DFT results

According to HSE, C<sub>10</sub>H<sub>22</sub>MnN<sub>4</sub>O<sub>16</sub>P<sub>4</sub> (space group P-1, #2) has a sizes of the largest moments within atomic spheres (Mn) of 4.26 μB.
At the r²SCAN level, CsAgThTe<sub>3</sub> (space group Cmcm, #63) shows a density of 6.19 g/cm³, an energy above competing phases of -59 meV/atom and a cohesive energy of 3.95 eV/atom.
According to r²SCAN, CuSi2P3 (space group Imm2) has a volume of 17.9 Å³/atom.
At the r2SCAN shifted to the HSE06 gap level, SrPH (space group R3m, #160) shows a refractive index at 589 nm (across c) of 2.69 and a refractive index at 589 nm (along c) of 2.54.
At the r²SCAN level, Sr2Sc4As3O2 (space group I4/mmm) shows a mean interband ε2 from 800 to 2500 nm of 12.
According to DSH, Cs<sub>2</sub>InH<sub>5</sub> (space group P4/mmm, #123) (+2% axial strain along [110] at fixed cross-section) has a calculated smallest direct gap of 4.159 eV.
At the r2SCAN+U level, Tl3Zn2VF9 (space group P-3m1) shows an electrons per atom (filled shells, V 3d) of 3.4, a band centre from the valence band top (filled shells, V 3d) of -0.63 eV, an electrons per atom (filled shells, F 2p) of 5.7 and a band centre from the valence band top (filled shells, F 2p) of -5.80 eV.
At the HSE level, MgNiMnO(PO<sub>4</sub>)<sub>2</sub> (space group Pnma, #62) shows a calculated least direct gap of 2.22 eV.
At the r2SCAN+rVV10 level, neutral V<sub>As</sub> in Sr<sub>3</sub>As<sub>2</sub> (tristrontium diarsenide) (space group Pnma, #62) (4c site (0.15, 0.25, 0.3), under As-rich conditions) shows a unrelaxed formation energy of 4.16 eV and a change of net moment of 1 μB.
According to r2SCAN+rVV10, AgIn<sub>3</sub>Sb<sub>2</sub>Te<sub>2</sub> (space group P-4m2, #115) has a calculated band gap of 0.10 eV.
At the r²SCAN level, BaAt<sub>2</sub>O<sub>7</sub>H<sub>2</sub> (space group C2/c, #15) shows a formation energy of -1.07 eV/atom.
According to r²SCAN, CeLuCu<sub>2</sub>O<sub>2</sub>Te<sub>2</sub> (space group P4mm, #99) has a volume of 19.0 Å³/atom.
According to r²SCAN, CaMgCu2Ga2 (space group P-3m1) has a formation energy of -0.33 eV/atom.
At the r²SCAN level, Y<sub>2</sub>Pd<sub>2</sub>Al (space group C2/c, #15) (remark: metallic, and in good metals electrons carry most of the heat) shows an electronic thermal conductivity by Wiedemann Franz at 300 K of 14 W/(m K), a bulk over shear modulus of 3.05, a longitudinal sound speed of 4.59 km/s, a transverse sound speed of 2.19 km/s, a mean sound speed of 2.47 km/s, a Debye temperature of 267 K and a minimum lattice thermal conductivity of 0.66 W/(m K).
At the GGA-PBEsol level, UCo<sub>2</sub> (space group Fd-3m, #227) (remark: doubtful) shows a density of states within about 0.2 eV of the Fermi level of 1.489 states/eV per atom and a largest spin moment on one atom of 0.680 μB.
At the r2SCAN and r2SCAN+rVV10 level, Mo<sub>3</sub>Se<sub>2</sub>S<sub>4</sub> (space group P-6m2, #187) shows an electronic permittivity of 11.6, an ionic permittivity of 0.16, a refractive index of 3.41, a birefringence of 1.537, a reflectance below the gap of 0.299 and an electronic polarisability of 32.6 Å³ per formula unit.
According to r2SCAN+rVV10, ZnIn<sub>2</sub>S<sub>4</sub> (indium zinc sulfide) (space group P2/m, #10) has an electrons per atom (filled shells, Zn 3d) of 10, a band centre from the valence band top (filled shells, Zn 3d) of -5.85 eV, an electrons per atom (filled shells, In 5s) of 0.9, a band centre from the valence band top (filled shells, In 5s) of -6.13 eV, an electrons per atom (filled shells, In 5p) of 1.5 and an electrons per atom (filled shells, S 3p) of 4.8.
At the r2SCAN+rVV10 level, SbI<sub>2</sub>Br<sub>3</sub>Cl<sub>6</sub> (space group C2/m, #12) shows an energy above hull of 20 meV/atom, a cohesive energy of 2.00 eV/atom, a density of 3.54 g/cm³ and a formation energy with spin-orbit coupling of -0.495 eV/atom.
According to HSE, Wadsley–Roth Nb<sub>12</sub>WO<sub>33</sub> has a calculated least direct gap of 3.58 eV and a calculated band gap with spin-orbit coupling of 3.44 eV.
At the HSE level, HfTiIr2Sb2 (space group Pm) shows a calculated band gap of 1.76 eV.
At the r²SCAN level, Sr<sub>2</sub>AuZn<sub>2</sub> (space group Amm2, #38) shows a states at the Fermi level per eV per atom of its element (Sr 4d) of 0.90, a states at the Fermi level per eV per atom of its element (Au 5d) of 0.060 and a states at the Fermi level per eV per atom of its element (Zn 3d) of 0.006.
According to r2SCAN with spin–orbit coupling, n-type carriers in CsNa<sub>2</sub>Cl<sub>3</sub>·2H<sub>2</sub>O (space group C2/c, #15) has a highest power factor over relaxation time (300 K) of 2.7 ×10¹⁰ W/(m K² s), a highest power factor over relaxation time (600 K) of 7.5 ×10¹⁰ W/(m K² s) and a highest power factor over relaxation time (900 K) of 14 ×10¹⁰ W/(m K² s).
According to r²SCAN, FeCo<sub>6</sub> (space group R-3, #148) has a shear modulus of 82 GPa and a Young's modulus of 218 GPa.
According to r²SCAN, Ba<sub>2</sub>CaC<sub>6</sub>O<sub>6</sub>N<sub>6</sub> (space group R-3, #148) has a percent change of axes for 1 percent of volume (a) of 0.11 and a percent change of axes for 1 percent of volume (c) of 0.78.